| compound | symmetry | theory | r2SCAN gap with SOC [eV] |
|---|---|---|---|
| Li7Cu2N3 | R-3m | r²SCAN+SOC | 0.29 |
| Na2SiO3 | Cmc21 | r²SCAN+SOC | 4.64 |